Simulation summary

| formula | space group | functional | result |
|---|---|---|---|
| SnSiO4 | F-43m | MACE-MPA-0+D3(BJ) (machine-learned potential) | cell volume V 546.7 Å³; number of formula units Z 4 |
| monoclinic Mg2HgC3N6 | C2/m, monoclinic | GGA-PBEsol | cell volume V (Z = 2) 282.9 Å³; volume per atom 11.79 Å³ |
| orthorhombic Co3PdMn2 | Amm2, orthorhombic | PET-OMat-S (machine-learned potential) | cell volume V 138.8 Å³; number of atoms in the cell 12 |
| monoclinic Pd2Au8Ag | C2/m, monoclinic | PET-OMat-S (machine-learned potential) | cell volume V (Z = 2) 382.0 Å³; volume per atom 17.37 Å³ |
| monoclinic AgInTeSe | C2, monoclinic | MACE-MPA-0 (machine-learned potential) | cell volume V (16 atoms) 512.6 Å³ |
| fluorite-type SnO2 | Fm-3m | LAK | cell volume V 132.9 Å³; number of atoms in the cell 12; volume per atom 11.07 Å³ |
| tetragonal AgLiCdSiS4 | I-4, tetragonal | HSE | cell volume V (Z = 2) 343.6 Å³; volume per atom 21.48 Å³ |
| Ba2CeSnO6 | P4/mmm | MACE-MPA-0 (machine-learned potential) | cell volume V 162.4 Å³; number of atoms in the cell 10 |